Computed values

tetragonal Ni2Pd5Cu in I4/mmm by r2SCAN meta-GGA -> cell volume V (16 atoms) 220.3 Å³, volume per atom 13.77 Å³
monoclinic GaNBr in C2/m by rVV10 -> cell volume 362.5 Å³, number of formula units Z 4